Computed values

Compound & Space group & System & Theory & Remark & Result \\
\hline
Sn$_5$W$_8$O$_{22}$ & P6$_3$/m, hexagonal & W-site vacancy (V$_{\mathrm{W}}$), Wyckoff 12i, x = 0.06, y = 0.22, z = 0.56, growth conditions giving the defect its lowest formation energy & r2SCAN with HSE06 band edges & further charges may be stable & defect formation energy ΔH$_D$,q (q = +4, E$_F$ = E$_V$) 3.01 eV; defect formation energy ΔH$_D$,q (q = +3, E$_F$ = E$_V$) 3.47 eV; defect formation energy ΔH$_D$,q (q = +2, E$_F$ = E$_V$) 3.64 eV; defect formation energy ΔH$_D$,q (q = +1, E$_F$ = E$_V$) 4.57 eV; defect formation energy ΔH$_D$,q (q = 0, E$_F$ = E$_V$) 5.14 eV; defect formation energy ΔH$_D$,q (q = -1, E$_F$ = E$_V$) 6.37 eV \\
barium metatantalate & P$\bar{3}$1m, trigonal & Ti on the Ta site (Ti$_{\mathrm{Ta}}$), at the allowed chemical potentials that minimize its formation energy & r2SCAN with HSE06 band edges & further charges may be stable & defect formation energy ΔH$_D$,q (q = 0, E$_F$ = E$_V$) 1.86 eV; defect formation energy ΔH$_D$,q (q = -1, E$_F$ = E$_V$) 2.90 eV; defect formation energy ΔH$_D$,q (q = -2, E$_F$ = E$_V$) 8.29 eV \\
copper germanium sulfide & Imm2, orthorhombic & Ge-site vacancy (V$_{\mathrm{Ge}}$), at the allowed chemical potentials that minimize its formation energy & r2SCAN with HSE06 band edges & further charges may be stable & defect formation energy ΔH$_D$,q (q = 0, E$_F$ = E$_V$) 2.86 eV; defect formation energy ΔH$_D$,q (q = -1, E$_F$ = E$_V$) 3.05 eV; defect formation energy ΔH$_D$,q (q = -2, E$_F$ = E$_V$) 3.40 eV; defect formation energy ΔH$_D$,q (q = -3, E$_F$ = E$_V$) 4.88 eV \\
KNaTe & Pnma, orthorhombic & F on the Te site (F$_{\mathrm{Te}}$), at the allowed chemical potentials that minimize its formation energy & r2SCAN+rVV10 with HSE06 band edges & - & defect formation energy ΔH$_D$,q (q = +1, E$_F$ = E$_V$) -0.78 eV; defect formation energy ΔH$_D$,q (q = 0, E$_F$ = E$_V$) 1.26 eV; defect formation energy ΔH$_D$,q (q = -1, E$_F$ = E$_V$) 4.50 eV \\
gold(III) oxide & Fdd2, orthorhombic & interstitial H (H$_{\mathrm{i}}$), chemical potential limit: equilibrium with host decomposition phases & r2SCAN with HSE06 band edges & further charges may be stable & defect formation energy ΔH$_D$,q (q = +1, E$_F$ = E$_V$) -0.80 eV \\
Sr$_2$Bi$_2$O$_7$ & Imma, orthorhombic & Bi self-interstitial (Bi$_{\mathrm{i}}$), chemical potential limit: equilibrium with host decomposition phases & r2SCAN with HSE06 band edges & further charges may be stable & defect formation energy ΔH$_D$,q (q = +5, E$_F$ = E$_V$) -2.88 eV; defect formation energy ΔH$_D$,q (q = +4, E$_F$ = E$_V$) -2.05 eV; defect formation energy ΔH$_D$,q (q = +3, E$_F$ = E$_V$) -1.05 eV; defect formation energy ΔH$_D$,q (q = +2, E$_F$ = E$_V$) 0.15 eV \\
ordered Sr$_{0.25}$Ca$_{0.75}$O & Pm$\bar{3}$m, cubic & La on the Sr site (La$_{\mathrm{Sr}}$), at the allowed chemical potentials that minimize its formation energy & r2SCAN with HSE06 band edges & - & defect formation energy ΔH$_D$,q (q = +1, E$_F$ = E$_V$) -4.13 eV; defect formation energy ΔH$_D$,q (q = 0, E$_F$ = E$_V$) 0.87 eV \\
double perovskite Sr$_2$CaMoO$_6$ & - & Mo-site vacancy (V$_{\mathrm{Mo}}$), at the allowed chemical potentials that minimize its formation energy & r2SCAN with HSE06 band edges & - & defect formation energy ΔH$_D$,q (q = +4, E$_F$ = E$_V$) 1.29 eV; defect formation energy ΔH$_D$,q (q = +3, E$_F$ = E$_V$) 1.85 eV; defect formation energy ΔH$_D$,q (q = +2, E$_F$ = E$_V$) 3.13 eV; defect formation energy ΔH$_D$,q (q = +1, E$_F$ = E$_V$) 5.38 eV; defect formation energy ΔH$_D$,q (q = 0, E$_F$ = E$_V$) 7.19 eV; defect formation energy ΔH$_D$,q (q = -1, E$_F$ = E$_V$) 9.37 eV \\
ordered In$_{0.25}$Ga$_{0.75}$N & Cm, monoclinic & N on the Ga site (N$_{\mathrm{Ga}}$), lattice site 2a (0.5 0 0.5), host decomposition products as atomic reservoirs & r2SCAN with HSE06 band edges & further charges may be stable & defect formation energy ΔH$_D$,q (q = +2, E$_F$ = E$_V$) 4.05 eV; defect formation energy ΔH$_D$,q (q = +1, E$_F$ = E$_V$) 4.82 eV; defect formation energy ΔH$_D$,q (q = 0, E$_F$ = E$_V$) 6.31 eV \\
ZnBeTe$_2$ & Pmn2$_1$, orthorhombic & Zn on the Be site (Zn$_{\mathrm{Be}}$), at the allowed chemical potentials that minimize its formation energy & r2SCAN+rVV10 with HSE06 band edges & - & defect formation energy ΔH$_D$,q (q = 0, E$_F$ = E$_V$) -0.01 eV \\
alpha-BaCu$_2$Se$_2$ & - & Ba self-interstitial (Ba$_{\mathrm{i}}$), at the allowed chemical potentials that minimize its formation energy & r2SCAN with HSE06 band edges & further charges may be stable & defect formation energy ΔH$_D$,q (q = +2, E$_F$ = E$_V$) 4.43 eV; defect formation energy ΔH$_D$,q (q = +1, E$_F$ = E$_V$) 5.97 eV; defect formation energy ΔH$_D$,q (q = 0, E$_F$ = E$_V$) 7.36 eV \\
BaMgTe$_2$ & Pnma, orthorhombic & Mg-site vacancy (V$_{\mathrm{Mg}}$), at the allowed chemical potentials that minimize its formation energy & r2SCAN+rVV10 with HSE06 band edges & - & defect formation energy ΔH$_D$,q (q = +2, E$_F$ = E$_V$) 1.03 eV; defect formation energy ΔH$_D$,q (q = +1, E$_F$ = E$_V$) 1.07 eV; defect formation energy ΔH$_D$,q (q = 0, E$_F$ = E$_V$) 0.91 eV; defect formation energy ΔH$_D$,q (q = -1, E$_F$ = E$_V$) 1.27 eV; defect formation energy ΔH$_D$,q (q = -2, E$_F$ = E$_V$) 1.92 eV \\
ordered ZnSe$_{0.5}$S$_{0.5}$ & P3m1, trigonal & S on the Zn site (S$_{\mathrm{Zn}}$), 1b site at fractional coordinates 1/3, 2/3, 0.48, optimal growth conditions for forming this defect & r2SCAN with HSE06 band edges & further charges may be stable & defect formation energy ΔH$_D$,q (q = 0, E$_F$ = E$_V$) 2.57 eV; defect formation energy ΔH$_D$,q (q = -1, E$_F$ = E$_V$) 3.64 eV; defect formation energy ΔH$_D$,q (q = -2, E$_F$ = E$_V$) 5.53 eV \\
monoclinic gallium oxide & - & interstitial Ag (Ag$_{\mathrm{i}}$), at the allowed chemical potentials that minimize its formation energy & r2SCAN with HSE06 band edges & - & defect formation energy ΔH$_D$,q (q = +1, E$_F$ = E$_V$) 1.68 eV; defect formation energy ΔH$_D$,q (q = 0, E$_F$ = E$_V$) 5.83 eV \\
tetragonal bismuth oxychloride & - & vanadium on the Bi site, at the allowed chemical potentials that minimize its formation energy & r2SCAN+rVV10 with HSE06 band edges & - & defect formation energy ΔH$_D$,q (q = 0, E$_F$ = E$_V$) 1.34 eV; defect formation energy ΔH$_D$,q (q = -1, E$_F$ = E$_V$) 4.54 eV \\
Ca$_9$CdO$_{10}$ & C2/m, monoclinic & Cd self-interstitial (Cd$_{\mathrm{i}}$), at the allowed chemical potentials that minimize its formation energy & r2SCAN with HSE06 band edges & further charges may be stable & defect formation energy ΔH$_D$,q (q = +1, E$_F$ = E$_V$) 5.55 eV; defect formation energy ΔH$_D$,q (q = 0, E$_F$ = E$_V$) 9.86 eV \\